Compound	Symmetry	System	Functional	Remark	Result
Ba<sub>8</sub>BiSb<sub>3</sub>Br<sub>4</sub>	R-3m	-	r2SCAN+rVV10	-	5s orbital population per Sb atom (occupied states) 1.8; occupied Sb 5s band centre relative to the VBM -7.37 eV; 5p orbital population per Sb atom (occupied states) 5.0; occupied Sb 5p band centre relative to the VBM -0.55 eV; 4p orbital population per Br atom (occupied states) 5.8; occupied Br 4p band centre relative to the VBM -4.40 eV
Na<sub>2</sub>ZnGeO<sub>4</sub>	Pc	-	r2SCAN	-	compression modulus 78 GPa
AgMnTiTe4	Imma	-	PBEsol+DMFT	-	maximum long-time d-shell magnetic moment in the paramagnetic phase 3.619 Bohr magnetons; largest instantaneous d-shell magnetic moment 3.763 Bohr magnetons
Eu<sub>5</sub>Si<sub>3</sub>O<sub>12</sub>F	P-1	-	HSE06	-	theoretical E<sub>gap</sub> 0.10 eV
Nb3Rh	Pm-3n	+1.5% biaxial strain in the (001) plane	PBEsol	-	frequency of the lowest Γ-point optical mode (negative values denote imaginary frequencies) 99.82 cm⁻¹
Zr2Ir3Ga9	Cmcm	-	r2SCAN	-	orbital-resolved DOS at E<sub>F</sub> for Zr 4d (eV⁻¹ per Zr atom) 0.56; orbital-resolved DOS at E<sub>F</sub> for Ir 5d (eV⁻¹ per Ir atom) 0.11; orbital-resolved DOS at E<sub>F</sub> for Ga 4s (eV⁻¹ per Ga atom) 0.007; orbital-resolved DOS at E<sub>F</sub> for Ga 4p (eV⁻¹ per Ga atom) 0.045
NaNiP<sub>3</sub>O<sub>9</sub>	R3	-	HSE06	-	max abs(m) in Ni atomic spheres 1.75 Bohr magnetons
Sc6Ta2C7	Fm-3m	interstitial He	r2SCAN	in a cell of 15 atoms	binding energy of a single interstitial He atom -0.99 eV; ΔV on adding one He atom 2.7 Å^3